Simulation summary

Task: estimate the r²SCAN result for Fe9 Hf1 Sc2 in R-3m, #166.
Answer: energy above hull 57 meV/atom, cohesive energy 4.80 eV/atom, states at Fermi level 0.54 per eV per atom, unenhanced Sommerfeld coefficient 15.1 mJ/(mol K²), density 7.57 g/cm³ and formation energy with spin-orbit coupling -0.098 eV/atom

Q: What does r²SCAN give for Bi1 Mg1 Ru1 in P4/nmm, #129?
A: The energy above hull is 80 meV/atom, the cohesive energy is 3.53 eV/atom, the states at Fermi level is 0.60 per eV per atom, the unenhanced Sommerfeld coefficient is 4.26 mJ/(mol K²), the density is 8.90 g/cm³ and the formation energy with spin-orbit coupling is -0.057 eV/atom.

Task: estimate the r2SCAN+rVV10 result for Ag2MgCl5 in C2/m.
Answer: energy above hull 70 meV/atom, cohesive energy 3.00 eV/atom, states at Fermi level 0.33 per eV per atom, unenhanced Sommerfeld coefficient 6.32 mJ/(mol K²) and density 3.73 g/cm³

Task: estimate the r²SCAN result for Ag1 Sc1 Sn1 in F-43m, #216.
Answer: energy above hull 21 meV/atom, cohesive energy 3.86 eV/atom, states at Fermi level 0.12 per eV per atom, unenhanced Sommerfeld coefficient 0.87 mJ/(mol K²), density 6.63 g/cm³ and formation energy with spin-orbit coupling -0.480 eV/atom

Q: What does r2SCAN+rVV10 give for Mo1 Nb3 Se8 in Pm, #6?
A: The energy above hull is 12 meV/atom, the cohesive energy is 4.93 eV/atom, the states at Fermi level is 0.14 per eV per atom, the unenhanced Sommerfeld coefficient is 3.8 mJ/(mol K²) and the density is 6.37 g/cm³.

Task: estimate the r2SCAN+rVV10 result for Br2 Cl4 Ir1 Rb2 in I4/mmm, #139.
Answer: energy above hull 3 meV/atom, cohesive energy 3.32 eV/atom, states at Fermi level 0.57 per eV per atom, unenhanced Sommerfeld coefficient 12.15 mJ/(mol K²), density 4.48 g/cm³ and formation energy with spin-orbit coupling -1.402 eV/atom

Q: What does r²SCAN give for Ag1 Pd4 Rh1 in Fddd, #70?
A: The energy above hull is 75 meV/atom, the cohesive energy is 4.07 eV/atom, the states at Fermi level is 0.71 per eV per atom, the unenhanced Sommerfeld coefficient is 10.02 mJ/(mol K²) and the density is 11.63 g/cm³.

Task: estimate the r²SCAN result for Si1 Te2 Zr6 in P-62m, #189.
Answer: energy above hull 39 meV/atom, cohesive energy 5.56 eV/atom, states at Fermi level 0.75 per eV per atom, unenhanced Sommerfeld coefficient 15.93 mJ/(mol K²), density 7.11 g/cm³ and formation energy with spin-orbit coupling -0.738 eV/atom

Task: estimate the r²SCAN result for Ba1 Ca4 Ge3 in P4/mmm, #123.
Answer: energy above hull 85 meV/atom, cohesive energy 3.40 eV/atom, states at Fermi level 0.36 per eV per atom, unenhanced Sommerfeld coefficient 6.80 mJ/(mol K²) and density 3.48 g/cm³

Task: estimate the r²SCAN result for Ca2AgGa3 in Cm.
Answer: energy above hull 10 meV/atom, cohesive energy 3.12 eV/atom, states at Fermi level 0.42 per eV per atom, unenhanced Sommerfeld coefficient 6.00 mJ/(mol K²) and density 5.13 g/cm³

Task: estimate the r2SCAN+rVV10 result for Am1 Cu1 Fr1 S3 in Cmcm, #63.
Answer: energy above hull 0.0 meV/atom, states at Fermi level 0.41 per eV per atom, unenhanced Sommerfeld coefficient 5.82 mJ/(mol K²), density 6.50 g/cm³ and formation energy with spin-orbit coupling -1.414 eV/atom

Task: estimate the r²SCAN result for Be12 Co1 in I4/mmm, #139.
Answer: energy above hull 59 meV/atom, cohesive energy 3.88 eV/atom, states at Fermi level 0.15 per eV per atom, unenhanced Sommerfeld coefficient 4.7 mJ/(mol K²) and density 2.67 g/cm³
Experimentally, it has a density of 2.493 g/cm³ (X-ray density).